DFT results

When Zr on Sc's site in Sc2W3O12 in Pbcn (in the growth that favours it most) is calculated with r²SCAN with HSE06 band edges (remark: further charges may be stable), the formation energy with Fermi level in mid gap is -0.42 eV. We ran r²SCAN with HSE06 band edges on a La antisite on the Zr site (La$_{\mathrm{Zr}}$) in La$_4$Zr$_3$O$_{12}$ in P1, triclinic (1a site, fractional coordinates 0.84, 0.7, 0.46, growth limit where the defect forms most readily) (remark: further charges may be stable) and found that its formation energy with Fermi level in mid gap is -1.10 eV. When a vacant Sb site (Vac$_{\mathrm{Sb}}$) in CdInSbTe in R3m, rhombohedral (under the most favorable growth conditions for the defect) is calculated with r²SCAN+rVV10 with HSE06 band edges (remark: further charges may be stable), the formation energy with Fermi level in mid gap is 1.97 eV. When a substitutional F impurity at the O site (F$_{\mathrm{O}}$) in C$_{16}$H$_{13}$ClO$_2$S in P-1, triclinic (Wyckoff position 2i (0.31, 0.68, 0.3), chemical potentials set by the decomposition products) is calculated with r²SCAN+rVV10 with HSE06 band edges, the formation energy with Fermi level in mid gap is 0.56 eV.